Calculated properties

| Crystal | Space group | Method | Result |
|---|---|---|---|
| KLiYF5 | P21/c | r2SCAN | energy above the ground-state hull 0.0 meV per atom; E_coh 5.18 eV atom⁻¹; mass density 3.52 g/cc |
| UHfNb2C4 | R3m | r2SCAN | incompressibility 234 GPa |
| YCu2As2O4Se2 | C2/m | r2SCAN | L* (CIELAB colour) 61; a* coordinate in CIELAB color space -1; b* value 2; C* value in CIELAB color space 2 |
| V2Rh9Zn | P4/mmm | r2SCAN | total magnetic moment per atom 0.0 μB/atom |